DFT results

LaPt₂Ge₂ (space group P4/nmm) / r2SCAN meta-GGA / bandwidth of hyperbolic dispersion: 0.00 eV / average interband dielectric loss factor ε″ over the 800–2500 nm band: 33
Y₃IrO₇ (space group Cmcm) / r2SCAN meta-GGA / electron effective mass m_e* along the c direction: 1.8 mₑ / electron effective mass along b: 9.0 mₑ / effective mass of electrons along the crystallographic a axis: 13 mₑ